Calculated properties

V6Cu3Ag [Amm2] (+2% biaxial strain in the (100) plane) was studied in SevenNet-0 (machine-learned potential) (remark: doubtful: it relaxed to a cell whose proportions differ from the given one's by over 8%), where its atomic volume equals 13.8 Å^3/atom.
Within r2SCAN+U+rVV10, NaFeBr4 [P2_12_12_1] is found to have an atomic volume of 30.0 Å^3/atom.